Simulation summary

With SevenNet-0 (machine-learned potential), we obtain for Sr₄Cu₂O₄BrClI₂ (space group Amm2, #38) a cell volume V of 637.1 Å³ and a number of formula units Z of 2. Calculations on CO₂ (space group Pccn, #56) with CHGNet 0.3.0 (machine-learned potential) yield a cell volume V (Z = 8) of 198.2 Å³. With HISS, we obtain for PdZn (space group Pmmn) a cell volume V (Z = 2) of 58.26 Å³. With SCAN, we obtain for NaPb₂LaSnSe₅ (space group Cm, #8) a cell volume V of 571.8 Å³ and a number of formula units Z of 2. Calculations on FrTmHgSe3 (space group Cmcm) with r²SCAN+rVV10 yield a cell volume V (24 atoms) of 742.8 Å³ and a volume per atom of 30.95 Å³. With r2SCAN meta-GGA, we obtain for Sn₂WSiO₈ (space group R3m, #160) a cell volume V (hexagonal axes) of 954.4 Å³ and a number of atoms in the cell of 36. Calculations on TaSn₃S₅Te₃ (space group P3m1, #156) with SCAN+rVV10 yield a cell volume V of 295.4 Å³ and a number of formula units Z of 1. Calculations on In₂Ga₂PSb₃ (space group R3̄m, #166) with r2SCAN meta-GGA yield a cell volume V (hexagonal axes, 24 atoms) of 576.7 Å³ and a volume per atom of 24.03 Å³. Calculations on ScPd₂Sb (space group Fm3̄m, #225) with r2SCAN meta-GGA yield a cell volume V (Z = 4) of 283.2 Å³ and a volume per atom of 17.70 Å³. Calculations on Hf₂VSi₂Ge (space group Cmmm, #65) with DFT (PBEsol) yield a cell volume V (Z = 2) of 190.0 Å³. Calculations on SnGe₃S₂Te₂ (space group Cm, #8) with DFT (PBEsol) yield a cell volume V (16 atoms) of 384.8 Å³. Calculations on Ag₆Au₂Al (space group Immm, #71) with vdW-DF2 yield a cell volume V (18 atoms) of 355.2 Å³. With r2SCAN meta-GGA, we obtain for Sr₂La₂NiW₂O₁₂ (space group R3̄m, #166) a cell volume V (hexagonal axes) of 718.8 Å³ and a number of formula units Z of 3. With PET-OMAD-S (machine-learned potential), we obtain for Li2HgBr4 (space group Fmm2) a cell volume V of 796.5 Å³, a number of formula units Z of 4 and a volume per atom of 28.45 Å³. With r²SCAN+rVV10, we obtain for ScHfIrPtSb₂ (space group R3m, #160) a cell volume V (hexagonal axes) of 1880 Å³ and a number of atoms in the cell of 90. Calculations on Cl₃F (space group Cmc2₁, #36) with r²SCAN+rVV10 yield a cell volume V of 372.3 Å³ and a number of formula units Z of 4. Calculations on Hf₂N₂S (space group P3̄m1, #164) with DFT-LDA yield a cell volume V of 68.10 Å³ and a number of atoms in the cell of 5. Calculations on hexagonal close-packed Pd with DFT (PBEsol) yield a cell volume V (2 atoms) of 29.20 Å³ and a volume per atom of 14.60 Å³. With HISS, we obtain for InSH (space group P6̄m2, #187) a cell volume V of 42.39 Å³, a number of atoms in the cell of 3 and a volume per atom of 14.13 Å³. Calculations on Sn₁₃Ge₄ (space group Fd3̄m, #227) with r2SCAN meta-GGA yield a cell volume V (136 atoms) of 5008 Å³. Calculations on Ca₂NiRhH₆ (space group Fm3̄m, #225) with DFT (PBEsol) yield a cell volume V of 358.0 Å³ and a number of formula units Z of 4. With PET-OMAD-S (machine-learned potential), we obtain for HfRuN₂ (space group P6̄m2, #187) a cell volume V of 42.30 Å³, a number of atoms in the cell of 4 and a volume per atom of 10.58 Å³. With r²SCAN+rVV10, we obtain for CdTe (space group P4₂/mnm, #136) a cell volume V (Z = 4) of 291.7 Å³. With r²SCAN+rVV10, we obtain for CdIn₄As₄S (space group R3m, #160) a cell volume V (hexagonal axes) of 827.4 Å³ and a number of formula units Z of 3.